r2SCAN gives ZrO2 [Pnma] an electron Fröhlich coupling constant of 3.42, a polaronic binding energy of a conduction electron of 298 meV, a dimensionless Fröhlich hole–phonon coupling constant of 3.01, a hole-polaron binding energy E$_{b}$ of 262 meV, a polaron-renormalised hole mass of 4.3 m_0 and an averaged LO-phonon energy E$_{LO}$ of 83 meV.
r2SCAN gives CoSbS [Pbca] an electron Fröhlich coupling constant of 0.333, a polaronic binding energy of a conduction electron of 10 meV, a conduction-band polaron mass of 2.6 m_0 and an averaged LO-phonon energy E$_{LO}$ of 30 meV.
r2SCAN gives La2GeWO8 [I-4] an electron Fröhlich coupling constant of 5.81, a dimensionless Fröhlich hole–phonon coupling constant of 6.87 and an averaged LO-phonon energy E$_{LO}$ of 53 meV.
r2SCAN gives AgCNH$_{2}$S$_{2}$ [I-42d, #122] an electron Fröhlich coupling constant of 2.01, a polaronic binding energy of a conduction electron of 45 meV and a conduction-band polaron mass of 1.1 m_0.
r2SCAN+rVV10 and r2SCAN gives Cd(H2PO2)2 [C2/c] an electron Fröhlich coupling constant of 5.50, a dimensionless Fröhlich hole–phonon coupling constant of 6.58 and an averaged LO-phonon energy E$_{LO}$ of 41 meV.
r2SCAN gives NbLi$_{2}$O$_{3}$ [C2/m, #12] an electron Fröhlich coupling constant of 3.08, a polaronic binding energy of a conduction electron of 223 meV, a conduction-band polaron mass of 4.0 m_0, a dimensionless Fröhlich hole–phonon coupling constant of 3.48, a hole-polaron binding energy E$_{b}$ of 257 meV and a polaron-renormalised hole mass of 5.3 m_0.
r2SCAN gives LaBaF$_{5}$ [P4/mmm, #123] an electron Fröhlich coupling constant of 22.1, a dimensionless Fröhlich hole–phonon coupling constant of 13.3 and an averaged LO-phonon energy E$_{LO}$ of 42 meV.
r2SCAN+rVV10 and r2SCAN gives SbN2F5 [Immm] an electron Fröhlich coupling constant of 5.02, a polaronic binding energy of a conduction electron of 217 meV, a dimensionless Fröhlich hole–phonon coupling constant of 14.5 and an averaged LO-phonon energy E$_{LO}$ of 40 meV.
r2SCAN gives KMgN$_{2}$H$_{3}$ [Pnma, #62] an electron Fröhlich coupling constant of 2.91, a polaronic binding energy of a conduction electron of 120 meV, a conduction-band polaron mass of 0.77 m_0 and an averaged LO-phonon energy E$_{LO}$ of 40 meV.
r2SCAN predicts that BaBi2O6 [P-31m] has an electron Fröhlich coupling constant of 2.11, a polaronic binding energy of a conduction electron of 96 meV, a conduction-band polaron mass of 0.71 m_0 and an averaged LO-phonon energy E$_{LO}$ of 45 meV.
r2SCAN gives NaGe3P3 [Pmc21] an electron Fröhlich coupling constant of 0.396, a polaronic binding energy of a conduction electron of 11 meV, a conduction-band polaron mass of 0.42 m_0 and an averaged LO-phonon energy E$_{LO}$ of 27 meV.
r2SCAN gives ordered Ga$_{0.5}$Al$_{1.5}$O$_{3}$ [R-3, #148] an electron Fröhlich coupling constant of 1.59, a polaronic binding energy of a conduction electron of 159 meV, a conduction-band polaron mass of 0.53 m_0, a dimensionless Fröhlich hole–phonon coupling constant of 5.00, a hole-polaron binding energy E$_{b}$ of 530 meV and an averaged LO-phonon energy E$_{LO}$ of 98 meV.
r2SCAN predicts that NaCl-type thulium nitride has an electron Fröhlich coupling constant of 0.623, a polaronic binding energy of a conduction electron of 43 meV, a conduction-band polaron mass of 0.23 m_0, a dimensionless Fröhlich hole–phonon coupling constant of 0.891, a hole-polaron binding energy E$_{b}$ of 62 meV and a polaron-renormalised hole mass of 0.58 m_0.
r2SCAN+rVV10 and r2SCAN predicts that Ba$_{3}$B$_{2}$S$_{6}$ [C2/c, #15] has an electron Fröhlich coupling constant of 2.75, a polaronic binding energy of a conduction electron of 79 meV, a conduction-band polaron mass of 1.7 m_0, a dimensionless Fröhlich hole–phonon coupling constant of 4.09 and a hole-polaron binding energy E$_{b}$ of 118 meV.
r2SCAN+rVV10 and r2SCAN predicts that SrNaP [P-62m, #189] has an electron Fröhlich coupling constant of 1.05, a polaronic binding energy of a conduction electron of 35 meV, a conduction-band polaron mass of 0.39 m_0, a dimensionless Fröhlich hole–phonon coupling constant of 1.29, a hole-polaron binding energy E$_{b}$ of 43 meV and a polaron-renormalised hole mass of 0.59 m_0.
r2SCAN gives Tm$_{2}$BaO$_{4}$ [Pnma, #62] an electron Fröhlich coupling constant of 2.28, a polaronic binding energy of a conduction electron of 151 meV, a conduction-band polaron mass of 1.0 m_0, a dimensionless Fröhlich hole–phonon coupling constant of 4.38, a hole-polaron binding energy E$_{b}$ of 302 meV and an averaged LO-phonon energy E$_{LO}$ of 65 meV.
r2SCAN gives Pd$_{4}$Hf$_{3}$Sb$_{4}$ [I-42m, #121] an electron Fröhlich coupling constant of 0.127, a polaronic binding energy of a conduction electron of 2.9 meV, a conduction-band polaron mass of 0.33 m_0, a dimensionless Fröhlich hole–phonon coupling constant of 0.148, a hole-polaron binding energy E$_{b}$ of 3.4 meV and a polaron-renormalised hole mass of 0.41 m_0.
r2SCAN gives BiLaO$_{2}$S [P2$_{1}$/m, #11] an electron Fröhlich coupling constant of 2.47, a polaronic binding energy of a conduction electron of 115 meV, a conduction-band polaron mass of 1.8 m_0, a dimensionless Fröhlich hole–phonon coupling constant of 3.08, a hole-polaron binding energy E$_{b}$ of 144 meV and an averaged LO-phonon energy E$_{LO}$ of 45 meV.
r2SCAN predicts that TaMg$_{2}$N$_{3}$ [C2/m, #12] has an electron Fröhlich coupling constant of 1.09, a polaronic binding energy of a conduction electron of 86 meV, a conduction-band polaron mass of 0.53 m_0, a dimensionless Fröhlich hole–phonon coupling constant of 1.43, a hole-polaron binding energy E$_{b}$ of 113 meV and a polaron-renormalised hole mass of 1.0 m_0.
r2SCAN gives Al$_{2}$HgS$_{4}$ [I-4, #82] an electron Fröhlich coupling constant of 1.13, a polaronic binding energy of a conduction electron of 33 meV, a conduction-band polaron mass of 0.34 m_0, a dimensionless Fröhlich hole–phonon coupling constant of 2.88, a hole-polaron binding energy E$_{b}$ of 86 meV and a polaron-renormalised hole mass of 3.3 m_0.
r2SCAN gives Ga$_{2}$Mg$_{3}$S$_{6}$ [R3, #146] an electron Fröhlich coupling constant of 1.08, a polaronic binding energy of a conduction electron of 46 meV, a conduction-band polaron mass of 0.46 m_0, a dimensionless Fröhlich hole–phonon coupling constant of 2.87, a hole-polaron binding energy E$_{b}$ of 124 meV and an averaged LO-phonon energy E$_{LO}$ of 41 meV.
r2SCAN+rVV10 and r2SCAN gives ordered Ga$_{0.75}$Al$_{0.25}$Se [P6$_{3}$mc, #186] an electron Fröhlich coupling constant of 0.516, a polaronic binding energy of a conduction electron of 17 meV, a conduction-band polaron mass of 0.56 m_0, a dimensionless Fröhlich hole–phonon coupling constant of 0.573, a hole-polaron binding energy E$_{b}$ of 19 meV and a polaron-renormalised hole mass of 0.45 m_0.
r2SCAN+rVV10 and r2SCAN predicts that Bi$_{2}$AgSbS$_{6}$ [R3, #146] has an electron Fröhlich coupling constant of 2.39, a polaronic binding energy of a conduction electron of 65 meV, a conduction-band polaron mass of 4.8 m_0, a dimensionless Fröhlich hole–phonon coupling constant of 1.33, a hole-polaron binding energy E$_{b}$ of 36 meV and a polaron-renormalised hole mass of 1.1 m_0.
r2SCAN+rVV10 and r2SCAN predicts that C$_{6}$H$_{12}$N$_{6}$O$_{10}$Zn [P-1, #2] has an electron Fröhlich coupling constant of 13.1 and an averaged LO-phonon energy E$_{LO}$ of 38 meV.
r2SCAN gives Ba2WN3 [P-1] an electron Fröhlich coupling constant of 1.82, a polaronic binding energy of a conduction electron of 57 meV, a conduction-band polaron mass of 0.97 m_0 and an averaged LO-phonon energy E$_{LO}$ of 30 meV.
r2SCAN predicts that SnIrV [F-43m, #216] has an electron Fröhlich coupling constant of 0.198, a polaronic binding energy of a conduction electron of 6.1 meV, a conduction-band polaron mass of 0.47 m_0, a dimensionless Fröhlich hole–phonon coupling constant of 0.283, a hole-polaron binding energy E$_{b}$ of 8.7 meV and a polaron-renormalised hole mass of 1.1 m_0.
r2SCAN predicts that Sn$_{2}$TiCa$_{2}$O$_{8}$ [C2/m, #12] has an electron Fröhlich coupling constant of 2.37, a polaronic binding energy of a conduction electron of 172 meV, a conduction-band polaron mass of 1.1 m_0 and an averaged LO-phonon energy E$_{LO}$ of 71 meV.
r2SCAN predicts that BeP2N4 [R-3] has an electron Fröhlich coupling constant of 1.27, a polaronic binding energy of a conduction electron of 169 meV, a dimensionless Fröhlich hole–phonon coupling constant of 1.28, a hole-polaron binding energy E$_{b}$ of 171 meV and an averaged LO-phonon energy E$_{LO}$ of 131 meV.
r2SCAN+rVV10 and r2SCAN gives PdSiSe$_{3}$ [C2/m, #12] an electron Fröhlich coupling constant of 0.138, a polaronic binding energy of a conduction electron of 5.8 meV, a conduction-band polaron mass of 0.41 m_0, a dimensionless Fröhlich hole–phonon coupling constant of 0.229, a hole-polaron binding energy E$_{b}$ of 9.7 meV and a polaron-renormalised hole mass of 1.1 m_0.
r2SCAN+rVV10 and r2SCAN predicts that CaSb$_{2}$O$_{4}$ [C2/m, #12] has an electron Fröhlich coupling constant of 2.30, a polaronic binding energy of a conduction electron of 144 meV, a dimensionless Fröhlich hole–phonon coupling constant of 2.97, a hole-polaron binding energy E$_{b}$ of 187 meV and an averaged LO-phonon energy E$_{LO}$ of 61 meV.
r2SCAN gives praseodymium stannate [Fd-3m, #227] an electron Fröhlich coupling constant of 1.60, a polaronic binding energy of a conduction electron of 100 meV, a conduction-band polaron mass of 0.46 m_0, a dimensionless Fröhlich hole–phonon coupling constant of 3.51, a hole-polaron binding energy E$_{b}$ of 226 meV and a polaron-renormalised hole mass of 4.5 m_0.
r2SCAN gives CdBaAs$_{2}$O$_{7}$ [P-1, #2] an electron Fröhlich coupling constant of 2.64, a polaronic binding energy of a conduction electron of 111 meV, a conduction-band polaron mass of 0.70 m_0, a dimensionless Fröhlich hole–phonon coupling constant of 7.68 and an averaged LO-phonon energy E$_{LO}$ of 40 meV.